Calculated properties

Crystal	Space group	Case	Functional	Result
V3GeC2	P63/mmc	-	r2SCAN	formation energy -0.54 eV per atom
CoAl3O6	R32	no spin	r2SCAN	incompressibility 261 GPa